- half-Heusler lithium zinc phosphide: MS2 unit cell volume (Z = 4) 183.8 Å³
- Ag2Cl6NaTl (R3): r2SCAN unit cell volume (hexagonal axes, 30 atoms) 748.8 Å³